With r²SCAN, we obtain for TiCoNiGa in F-43m, #216 an electrons per atom (filled shells, Ga 4s) of 1.2, a band centre from the Fermi level (filled shells, Ga 4s) of -7.85 eV, an electrons per atom (filled shells, Ga 4p) of 2.9 and a band centre from the Fermi level (filled shells, Ga 4p) of -3.72 eV. Calculations on TlNiRu2O8 in C2/m, #12 with r2SCAN+U yield an electrons per atom (filled shells, Tl 6s) of 1.9, a band centre from the Fermi level (filled shells, Tl 6s) of -3.66 eV, an electrons per atom (filled shells, Tl 6p) of 0.5, a band centre from the Fermi level (filled shells, Tl 6p) of -4.67 eV, an electrons per atom (filled shells, Ni 3d) of 8.2 and a band centre from the Fermi level (filled shells, Ni 3d) of -3.79 eV. With r²SCAN, we obtain for CrNi15Sb4 in P4/mmm, #123 an electrons per atom (filled shells, Sb 5p) of 3.6 and a band centre from the Fermi level (filled shells, Sb 5p) of -5.50 eV. Calculations on YAg3In2 in C2/m, #12 with r²SCAN yield an electrons per atom (filled shells, In 5p) of 2.6 and a band centre from the Fermi level (filled shells, In 5p) of -2.71 eV. Calculations on La2RhPd in P21/m, #11 with r²SCAN yield an electrons per atom (filled shells, Pd 4d) of 9.2 and a band centre from the Fermi level (filled shells, Pd 4d) of -3.44 eV. Calculations on CuAuTe2Se2 in P2/c with r²SCAN yield an electrons per atom (filled shells, Te 5p) of 4.1, a band centre from the Fermi level (filled shells, Te 5p) of -3.26 eV, an electrons per atom (filled shells, Se 4p) of 4.4 and a band centre from the Fermi level (filled shells, Se 4p) of -3.62 eV. With r²SCAN, we obtain for Zr2Pd9Sb in P4/mmm, #123 an electrons per atom (filled shells, Zr 4d) of 2.8, a band centre from the Fermi level (filled shells, Zr 4d) of -3.50 eV, an electrons per atom (filled shells, Pd 4d) of 9.3, a band centre from the Fermi level (filled shells, Pd 4d) of -3.41 eV, an electrons per atom (filled shells, Sb 5s) of 1.6 and a band centre from the Fermi level (filled shells, Sb 5s) of -10.03 eV. With r2SCAN+rVV10, we obtain for C14H24Cu2O22 in P-1, #2 an electrons per atom (filled shells, Cu 3d) of 9.2, a band centre from the valence band top (filled shells, Cu 3d) of -1.67 eV, an electrons per atom (filled shells, H 1s) of 0.4, a band centre from the valence band top (filled shells, H 1s) of -7.02 eV, an electrons per atom (filled shells, C 2p) of 2.3 and a band centre from the valence band top (filled shells, C 2p) of -5.64 eV. Calculations on C10H11BrO3 in Cc with r2SCAN+rVV10 yield an electrons per atom (filled shells, C 2p) of 2.7, a band centre from the valence band top (filled shells, C 2p) of -5.52 eV, an electrons per atom (filled shells, H 1s) of 0.7, a band centre from the valence band top (filled shells, H 1s) of -5.88 eV, an electrons per atom (filled shells, O 2p) of 4.2 and a band centre from the valence band top (filled shells, O 2p) of -4.87 eV. Calculations on Nb2NiOsSn2 in I-42d, #122 with r²SCAN yield an electrons per atom (filled shells, Nb 4d) of 4.2, a band centre from the valence band top (filled shells, Nb 4d) of -2.20 eV, an electrons per atom (filled shells, Ni 3d) of 8.8, a band centre from the valence band top (filled shells, Ni 3d) of -2.41 eV, an electrons per atom (filled shells, Os 5d) of 7.1 and a band centre from the valence band top (filled shells, Os 5d) of -2.54 eV. With r²SCAN, we obtain for Mn7C3 in Pnma, #62 an electrons per atom (filled shells, Mn 3d) of 5.6, a band centre from the Fermi level (filled shells, Mn 3d) of -2.92 eV, an electrons per atom (filled shells, C 2p) of 3.6 and a band centre from the Fermi level (filled shells, C 2p) of -4.86 eV. With r²SCAN, we obtain for Y4PNS2 in P2/m, #10 an electrons per atom (filled shells, S 3p) of 4.7 and a band centre from the Fermi level (filled shells, S 3p) of -4.96 eV. Calculations on NaAuBr4 in P21/c with r2SCAN+rVV10 yield an electrons per atom (filled shells, Au 5d) of 9.2, a band centre from the valence band top (filled shells, Au 5d) of -3.65 eV, an electrons per atom (filled shells, Br 4p) of 5.4 and a band centre from the valence band top (filled shells, Br 4p) of -1.51 eV. With r2SCAN+rVV10, we obtain for Fr4PoS in P4/mmm an electrons per atom (filled shells, Po 6p) of 5.3, a band centre from the valence band top (filled shells, Po 6p) of -0.35 eV, an electrons per atom (filled shells, S 3p) of 5.4 and a band centre from the valence band top (filled shells, S 3p) of -0.40 eV. With r2SCAN+rVV10, we obtain for Ba2Au2P in C2/m, #12 an electrons per atom (filled shells, Ba 5p) of 6.0, a band centre from the Fermi level (filled shells, Ba 5p) of -13.89 eV, an electrons per atom (filled shells, Au 5d) of 9.8, a band centre from the Fermi level (filled shells, Au 5d) of -4.63 eV, an electrons per atom (filled shells, P 3p) of 4.5 and a band centre from the Fermi level (filled shells, P 3p) of -2.52 eV. With r2SCAN+rVV10, we obtain for TlMnGaSe3 in P21/m an electrons per atom (filled shells, Tl 6s) of 1.9, a band centre from the valence band top (filled shells, Tl 6s) of -5.25 eV, an electrons per atom (filled shells, Tl 6p) of 1.0, an electrons per atom (filled shells, Mn 3d) of 5.3, a band centre from the valence band top (filled shells, Mn 3d) of -3.15 eV and an electrons per atom (filled shells, Ga 4s) of 1.1. Calculations on Zr3TiZn8 in R3m with r²SCAN yield an electrons per atom (filled shells, Zr 4d) of 3.6, a band centre from the Fermi level (filled shells, Zr 4d) of -1.70 eV, an electrons per atom (filled shells, Ti 3d) of 3.1, a band centre from the Fermi level (filled shells, Ti 3d) of -1.21 eV, an electrons per atom (filled shells, Zn 3d) of 9.9 and a band centre from the Fermi level (filled shells, Zn 3d) of -7.45 eV. Calculations on DyCuAl in P-62m with r²SCAN yield an electrons per atom (filled shells, Dy 5d) of 2.3, a band centre from the Fermi level (filled shells, Dy 5d) of -2.18 eV, an electrons per atom (filled shells, Cu 3d) of 9.7, a band centre from the Fermi level (filled shells, Cu 3d) of -3.51 eV, an electrons per atom (filled shells, Al 3p) of 2.5 and a band centre from the Fermi level (filled shells, Al 3p) of -2.54 eV. Calculations on La2Ni15Au2 in R-3m with r²SCAN yield an electrons per atom (filled shells, La 5d) of 2.5, a band centre from the Fermi level (filled shells, La 5d) of -2.91 eV, an electrons per atom (filled shells, La 4f) of 0.2, a band centre from the Fermi level (filled shells, La 4f) of -1.90 eV, an electrons per atom (filled shells, Ni 3d) of 8.8 and a band centre from the Fermi level (filled shells, Ni 3d) of -1.90 eV. With r2SCAN+rVV10, we obtain for Cs3Rb4NaI8 in R-3m, #166 an electrons per atom (filled shells, Cs 5p) of 6.0, a band centre from the valence band top (filled shells, Cs 5p) of -6.80 eV, an electrons per atom (filled shells, Rb 4p) of 6.0, a band centre from the valence band top (filled shells, Rb 4p) of -9.43 eV, an electrons per atom (filled shells, I 5p) of 5.7 and a band centre from the valence band top (filled shells, I 5p) of -0.44 eV. Calculations on CrPaO4 in Pbcn, #60 with r2SCAN+U yield an electrons per atom (filled shells, O 2p) of 4.7 and a band centre from the valence band top (filled shells, O 2p) of -3.11 eV. Calculations on Y4Mg3Fe in P4/mmm, #123 with r²SCAN yield an electrons per atom (filled shells, Y 4d) of 2.4, a band centre from the Fermi level (filled shells, Y 4d) of -1.22 eV, an electrons per atom (filled shells, Fe 3d) of 6.6 and a band centre from the Fermi level (filled shells, Fe 3d) of -2.66 eV. Calculations on ordered Sr0.25Ca0.75Te in Cmmm, #65 with r2SCAN+rVV10 yield an electrons per atom (filled shells, Te 5s) of 1.8, a band centre from the valence band top (filled shells, Te 5s) of -10.00 eV, an electrons per atom (filled shells, Te 5p) of 5.4 and a band centre from the valence band top (filled shells, Te 5p) of -1.57 eV. With r2SCAN+rVV10, we obtain for Y5Te7 in C2/m an electrons per atom (filled shells, Y 4d) of 1.9, an electrons per atom (filled shells, Te 5s) of 1.7, a band centre from the Fermi level (filled shells, Te 5s) of -12.09 eV, an electrons per atom (filled shells, Te 5p) of 4.6 and a band centre from the Fermi level (filled shells, Te 5p) of -3.68 eV. Calculations on Sr2Ni3Si2 in Pmma, #51 with r²SCAN yield an electrons per atom (filled shells, Ni 3d) of 9.0, a band centre from the Fermi level (filled shells, Ni 3d) of -1.95 eV, an electrons per atom (filled shells, Si 3p) of 3.6 and a band centre from the Fermi level (filled shells, Si 3p) of -2.95 eV. Calculations on 2H delafossite AuAlO2 with r²SCAN yield an electrons per atom (filled shells, Au 5d) of 9.6, a band centre from the valence band top (filled shells, Au 5d) of -3.66 eV, an electrons per atom (filled shells, Al 3p) of 0.7, a band centre from the valence band top (filled shells, Al 3p) of -6.20 eV, an electrons per atom (filled shells, O 2p) of 5.1 and a band centre from the valence band top (filled shells, O 2p) of -5.32 eV. Calculations on Ba7Sr8 in P42/mnm, #136 with r²SCAN yield an electrons per atom (filled shells, Ba 5p) of 6.0 and a band centre from the valence band top (filled shells, Ba 5p) of -14.77 eV. With r²SCAN, we obtain for HfAgGe in I4/mmm, #139 an electrons per atom (filled shells, Ge 4p) of 3.2 and a band centre from the Fermi level (filled shells, Ge 4p) of -3.27 eV. Calculations on TiVIrAl in F-43m, #216 with r²SCAN yield an electrons per atom (filled shells, Ti 3d) of 2.9, a band centre from the valence band top (filled shells, Ti 3d) of -2.54 eV, an electrons per atom (filled shells, V 3d) of 3.9, a band centre from the valence band top (filled shells, V 3d) of -1.92 eV, an electrons per atom (filled shells, Ir 5d) of 8.0 and a band centre from the valence band top (filled shells, Ir 5d) of -3.61 eV. Calculations on BaYIn in P4/nmm with r²SCAN yield an electrons per atom (filled shells, In 5p) of 3.2 and a band centre from the Fermi level (filled shells, In 5p) of -1.09 eV. With r²SCAN, we obtain for ZrPd7As2 in I4/mmm, #139 an electrons per atom (filled shells, As 4p) of 3.5 and a band centre from the Fermi level (filled shells, As 4p) of -4.94 eV. With r²SCAN, we obtain for NbCrB in Pnma an electrons per atom (filled shells, Nb 4d) of 4.1, a band centre from the Fermi level (filled shells, Nb 4d) of -2.87 eV, an electrons per atom (filled shells, Cr 3d) of 5.1, a band centre from the Fermi level (filled shells, Cr 3d) of -2.36 eV, an electrons per atom (filled shells, B 2p) of 2.6 and a band centre from the Fermi level (filled shells, B 2p) of -3.36 eV.